Crystal & Space group & System & Functional & Result \\
\hline
beta-SrGeP$_{2}$O$_{8}$ & - & - & r2SCAN & E$_{hull}$ 0.0 meV atom⁻¹; cohesive energy per atom 5.48 eV/atom; calculated density 3.97 g/cc \\
triclinic Hg$_{3}$Cs$_{2}$Ge$_{2}$S$_{8}$ & P$\bar{1}$ & - & r2SCAN+rVV10 & elastic shear modulus 9.4 GPa; elastic modulus (E) 24.6 GPa; Poisson's ratio ν 0.30; calculated density 5.06 g/cc; bulk modulus (K) 19.7 GPa; universal anisotropy factor A$_{U}$ 1.5 \\
rhombohedral ScLaTe$_{2}$ & R3m & - & r2SCAN+rVV10 & total magnetic moment per atom 0.00 Bohr magnetons per atom \\
Ge3Si & Pmc21 & Ga substituting for Ge (site 3 of 3), 1 in 24 & r2SCAN & substitution energy E$_{sub}$ 0.24 eV \\
SrBON & P21/c & - & an estimate of Ce³⁺'s light (r2SCAN+U ΔSCF and a learned potential's force constants, scaled to measurement) & estimated E$_{em}$ (Ce³⁺, 5d→4f) 3.02 eV \\
monoclinic PaK$_{3}$O$_{4}$ & P2/c & - & r2SCAN & volume 18.3 Å3/atom \\
ZnTa2O6 & C2/m & holes & HSE06 + spin-orbit coupling & maximum S²σ/τ at room temperature 18 ×10¹⁰ W/(m K² s); maximum S²σ/τ at 600 K 35 ×10¹⁰ W/(m K² s); maximum S²σ/τ at 900 K 42 ×10¹⁰ W/(m K² s) \\
MnCr3O8 & Cmc21 & - & r2SCAN+U & effective mass of electrons 7.00 m0 \\